Simulation summary

Zr4CoSi (space group I422, no. 97); DFT-r2SCAN; conventional cell volume (12 atoms) 228.5 Å³
Si4ON4 (space group Pmm2, no. 25); DFT-r2SCAN; conventional cell volume (9 atoms) 111.1 Å³